Simulation summary

CuFeV₄O₁₂ [#5]
functional: r2SCAN+U shifted to the HSE06 gap
RI (long-wavelength limit): 2.58
electronic dielectric constant: 6.66
RI at 589 nm: 2.51
long-wavelength refractive-index anisotropy: 0.335
birefringence (λ = 589 nm): 1.029
energy at which direct absorption first reaches 1 per micrometre: 1.14 eV